First-principles data

| Formula | Symmetry | Theory | Unit-cell volume (Z = 1) [Å³] |
|---|---|---|---|
| TiMo15 | Pm-3m | PET-OMAD-S (machine-learned potential) | 244.9 |